First-principles data

Al1 Rh2 Ta1 in P4/mmm was studied in PBEsol+DMFT, where its γel equals 4.700 mJ/(mol K²).